DFT results

With r2SCAN with HSE06 band edges, we obtain for Al on Mg's site in Mg6Se5S (C2/m) (site 4i at 0.26 0 0.75) a (+/0) thermodynamic transition level above the valence band edge of 2.63 eV, a (+/0) thermodynamic transition level below the conduction band edge of 0.15 eV, a (0/-) thermodynamic transition level above the valence band edge of 2.72 eV and a (0/-) thermodynamic transition level below the conduction band edge of 0.06 eV.